Be5Te3Se2 (I-4m2) by r²SCAN => mean on site force constant (Be) 112 N/m, mean on site force constant (Te) 159 N/m, mean on site force constant (Se) 141 N/m
GdBO3 (C2/c) by r²SCAN => mean on site force constant (Gd) 227 N/m, mean on site force constant (B) 470 N/m, mean on site force constant (O) 300 N/m
Na3Y(CO3)3 (Ama2) by r²SCAN => mean on site force constant (Na) 56 N/m, mean on site force constant (Y) 224 N/m, mean on site force constant (C) 909 N/m, mean on site force constant (O) 395 N/m
AgAlGe2O6 (C2/c) by r²SCAN => mean on site force constant (Ag) 74 N/m, mean on site force constant (Al) 443 N/m, mean on site force constant (Ge) 594 N/m, mean on site force constant (O) 297 N/m
CrSnMoO6 (P42nm) by r2SCAN+U => mean on site force constant (Cr) 344 N/m, mean on site force constant (Sn) 403 N/m, mean on site force constant (Mo) 483 N/m, mean on site force constant (O) 239 N/m
Cu2InAlSe2S2 (P1) by r²SCAN => mean on site force constant (Cu) 58 N/m, mean on site force constant (In) 148 N/m, mean on site force constant (Al) 177 N/m, mean on site force constant (Se) 142 N/m, mean on site force constant (S) 154 N/m
Cs3MnBr5 (I4/mcm) by r2SCAN+U+rVV10 => mean on site force constant (Cs) 26 N/m, mean on site force constant (Mn) 120 N/m, mean on site force constant (Br) 45 N/m
InVF4 (C2/c) by r2SCAN+U => mean on site force constant (In) 37 N/m, mean on site force constant (V) 376 N/m, mean on site force constant (F) 110 N/m
ζ-Fe2N-type W2C by r²SCAN => mean on site force constant (W) 280 N/m, mean on site force constant (C) 315 N/m
HP2-SiS2 (P21/c) by r²SCAN => mean on site force constant (Si) 309 N/m, mean on site force constant (S) 180 N/m
Ba3Bi(BO3)3 (R-3) by r²SCAN => mean on site force constant (Ba) 101 N/m, mean on site force constant (Bi) 178 N/m, mean on site force constant (B) 590 N/m, mean on site force constant (O) 266 N/m
SnGe2O4 (P42/mbc) by r²SCAN => mean on site force constant (Sn) 432 N/m, mean on site force constant (Ge) 170 N/m, mean on site force constant (O) 182 N/m
Mg2Ga2Se4S (P-3m1) by r2SCAN+rVV10 => mean on site force constant (Mg) 81 N/m, mean on site force constant (Ga) 160 N/m, mean on site force constant (Se) 130 N/m, mean on site force constant (S) 82 N/m
Ba6Fe8S15 (I4/m) by r²SCAN => mean on site force constant (Ba) 57 N/m, mean on site force constant (Fe) 144 N/m, mean on site force constant (S) 108 N/m
DyPdPb (P-62m) by r²SCAN => mean on site force constant (Dy) 84 N/m, mean on site force constant (Pd) 74 N/m, mean on site force constant (Pb) 112 N/m
Mn2(AsO4)(OH) (Pnnm) by r2SCAN+U => mean on site force constant (Mn) 149 N/m, mean on site force constant (H) 284 N/m, mean on site force constant (As) 770 N/m, mean on site force constant (O) 272 N/m
Ti4C3N (R-3m) by r²SCAN => mean on site force constant (Ti) 269 N/m, mean on site force constant (C) 266 N/m, mean on site force constant (N) 210 N/m
Na3GaB4O9 (P21/m) by r²SCAN => mean on site force constant (Na) 58 N/m, mean on site force constant (Ga) 393 N/m, mean on site force constant (B) 588 N/m, mean on site force constant (O) 382 N/m
SbSeI (Pnma) by r2SCAN+rVV10 => mean on site force constant (Sb) 98 N/m, mean on site force constant (Se) 107 N/m, mean on site force constant (I) 42 N/m
TaMo2O8 (Cm) by r2SCAN+U => mean on site force constant (Ta) 542 N/m, mean on site force constant (Mo) 817 N/m, mean on site force constant (O) 264 N/m
Sr2BN2Br (R-3m) by r²SCAN => mean on site force constant (Sr) 104 N/m, mean on site force constant (B) 566 N/m, mean on site force constant (N) 346 N/m, mean on site force constant (Br) 42 N/m
Zr3WN6 (Cmc21) by r²SCAN => mean on site force constant (Zr) 265 N/m, mean on site force constant (W) 807 N/m, mean on site force constant (N) 261 N/m
GeP2 (Pbam) by r2SCAN+rVV10 => mean on site force constant (Ge) 223 N/m, mean on site force constant (P) 171 N/m
BaV2O2F8 (P-1) by r2SCAN+rVV10 => mean on site force constant (Ba) 83 N/m, mean on site force constant (V) 754 N/m, mean on site force constant (O) 327 N/m, mean on site force constant (F) 149 N/m